Q: What does r2SCAN give for monoclinic Ge5Si7 (space group Cm)?
A: The cell volume V (Z = 2) is 509.7 Å³.

Task: estimate the LDA result for tetragonal Zn3Au2Pt (space group P4/mmm).
Answer: cell volume V 86.97 Å³ and number of atoms in the cell 6